- Mn2CoSn in Imm2: DFT (r2SCAN) cell volume V 120.6 Å³, number of formula units Z 2
- HfAgNiAl in P6$_{3}$mc, no. 186: HSE12s volume of the conventional unit cell (Z = 2) 129.9 Å³